Calculated properties

Calculations on monoclinic Nb3Mo7 in No. 12 with r2SCAN yield a shear modulus of 103 GPa, a Young's modulus of 270 GPa, a Poisson ratio of 0.31, a density of 9.71 g/cm³, a hydrostatic bulk modulus of 243 GPa and a universal anisotropy index of 0.47.